Calculated properties

inverse spinel magnesium orthostannate (Imma) / sX-LDA (remark: doubtful: it includes the strain energy of another functional's geometry) / relative total energy (Fd-3m phase taken as zero) -23.46 meV atom⁻¹